Q: What does DFT-PBE give for Sc3 Si3 V2 in P63/mcm, No. 193?
A: The magnetic moment is 0.00 μB per formula unit.

Task: estimate the DFT-r2SCAN result for Ba3 O3 Sr1 in Pmmn, No. 59.
Answer: net magnetic moment 0.01 μB per formula unit

Q: What does DFT-r2SCAN give for Ca6 Hg3 Ni1 in Immm, No. 71?
A: The magnetic moment per formula unit is 0.00 μB.

Q: What does r²SCAN+rVV10 give for Br4 Cs2 I2 Ir1 in I4/mmm, No. 139?
A: The M_tot per f.u. is 1.00 μ_B.

Q: What does DFT-PBEsol give for Hf2 N2 Po1 in P63/mmc, No. 194?
A: The M_tot per f.u. is 0.00 μ_B.

Q: What does DFT-HSE06 give for Au1 Ba1 O6 Ta1 Ti1 in F-43m, No. 216?
A: The total spin moment is 0.00 μB per formula unit.

Q: What does r²SCAN+rVV10 give for rhombohedral BaCN2?
A: The total magnetic moment is 0.00 μB/formula unit.

Task: estimate the r²SCANh result for Hg1 Na2 O2 in I4/mmm, No. 139.
Answer: M_tot per f.u. 0.00 μ_B